formula	space group	method	result
CePo2	P4/nmm, tetragonal	r2SCAN+rVV10	cell volume V 203.6 Å³; number of formula units Z 2; volume per atom 33.93 Å³
Cs4Au2SbP	Amm2, orthorhombic	HSE	volume of the unit cell 633.2 Å³; number of atoms in the cell 16; volume per atom 39.57 Å³
GaSbP2	P-4m2, tetragonal	GGA-PBEsol	volume of the unit cell 96.86 Å³; number of atoms in the cell 4
Ag2CdSiSe3S	Pc, monoclinic	r²SCAN	unit-cell volume (Z = 2) 397.8 Å³
NdSI	Pca21, orthorhombic	r2SCAN+rVV10	volume of the unit cell (12 atoms) 364.9 Å³
AgInSTe	I212121, orthorhombic	GGA-PBEsol	cell volume (16 atoms) 448.4 Å³
Sn5Sb2Se8	P-3m1, trigonal	r2SCAN+rVV10	unit-cell volume (Z = 1) 403.8 Å³
HgIn2S2	P-3m1, trigonal	r2SCAN+rVV10	volume of the conventional unit cell 276.3 Å³; number of atoms in the cell 10; volume per atom 27.63 Å³
GaLu2InO6	R3, rhombohedral	MACE-MPA-0+D3(BJ) (machine-learned potential)	volume of the conventional unit cell (hexagonal axes) 369.6 Å³; number of atoms in the cell 30
Mg2SnO4	Pbam, orthorhombic	rigid-ion Morse (force field)	cell volume V 156.3 Å³; number of formula units Z 2; volume per atom 11.17 Å³
Hf2Ir5Mn	Amm2, orthorhombic	PET-OMat-S (machine-learned potential)	cell volume (16 atoms) 249.6 Å³
SnPbC2Si8	P1	HISS	unit cell volume (Z = 1) 215.8 Å³; volume per atom 17.99 Å³